First-principles data

At the GGA-PBE level, MnZn (Pm-3m) shows a unit cell volume of 26.82 Å³ and a number of atoms in the cell of 2. At the r²SCAN level, Rb2CsI3Br6 (C2/m) shows a unit cell volume (24 atoms) of 938.6 Å³.